Simulation summary

| Crystal | Space group | Functional | 2p orbital population per O atom (occupied states) | Centre of gravity of the occupied O 2p states with respect to the Fermi energy [eV] |
|---|---|---|---|---|
| Ti6As2O | C2/m | r2SCAN | 4.9 | -7.51 |